Computed values

## Au2GaAlSe4 [I-42m]
PBE0+SOC results
unit cell volume: 389.1 Å³
number of formula units Z: 2